Computed values

Crystal & Space group & Theory & States at the Fermi level [per eV per atom] \\
\hline
tetragonal Cr₃MnPt₁₂ & P4/mmm, No. 123 & DFT (r2SCAN) & 1.06 \\
monoclinic Y₃Ag₂In₄ & C2/m, No. 12 & DFT (r2SCAN) & 0.50 \\
orthorhombic Mn₄B₃ & Pnma, No. 62 & DFT (r2SCAN) & 0.42 \\
tetragonal Zr₄InSn & P4/mcc, No. 124 & DFT (r2SCAN) & 0.72 \\
TiPd5 & Cmmm & DFT (r2SCAN) & 0.47 \\
tetragonal Ti₂AgZn & P4mm, No. 99 & DFT (r2SCAN) & 0.52 \\
monoclinic La₆CN₃F₂ & C2/m, No. 12 & DFT (r2SCAN) & 0.33 \\
tetragonal GaSb₂O₆ & P4₂/mnm, No. 136 & DFT (r2SCAN) & 0.18 \\
Na2PdCl5 & Cmcm & r2SCAN+rVV10 & 0.076 \\
Ca2MgPd3Al4 & P-4m2 & DFT (r2SCAN) & 0.50 \\
tetragonal Ta₃WMn₂ & P4/mmm, No. 123 & DFT (r2SCAN) & 0.67 \\
TlCuPdCl5 & C2/c & r2SCAN+U+rVV10 & 0.18 \\
orthorhombic Zr₂Ag₃Au₂ & Cmmm, No. 65 & DFT (r2SCAN) & 0.62 \\
Ca2FePt2 & Immm & DFT (r2SCAN) & 0.46 \\
La5Sn & C2/m & DFT (r2SCAN) & 1.24 \\
monoclinic PuSeS & P2₁/c, No. 14 & DFT (r2SCAN) & 0.64 \\